When MnFe6Ga6 (Immm) is calculated with r²SCAN, the computed VBM–CBM gap is 0.00 eV.